Simulation summary

r²SCAN run on copper(I) sulfate (Cu2SO4) [No. 15], at T = 300 K finished: median velocity of the phonons responsible for heat conduction = 1.8 km/s
r2SCAN+rVV10 run on beta-zirconium nitride bromide, at T = 300 K finished: median phonon group velocity (heat-carrying modes, κ_max direction) = 2.5 km/s, median relaxation time τ of the heat carriers in the direction of maximum thermal conductivity = 16 ps
r²SCAN run on lanthanum pentaphosphide (LaP5) [No. 11], at T = 300 K finished: median phonon group velocity (heat-carrying modes, κ_max direction) = 1.9 km/s, median relaxation time τ of the heat carriers in the direction of maximum thermal conductivity = 6.8 ps
r²SCAN run on CsPbPO4 [No. 62], at T = 300 K finished: median velocity of the phonons responsible for heat conduction = 1.4 km/s, median lifetime of heat-carrying phonons = 4.0 ps
r2SCAN+rVV10 run on K2CuNbS4 [Fddd], at 300 K finished: median phonon group velocity (heat-carrying modes, κ_max direction) = 2.1 km/s, median relaxation time τ of the heat carriers in the direction of maximum thermal conductivity = 1.9 ps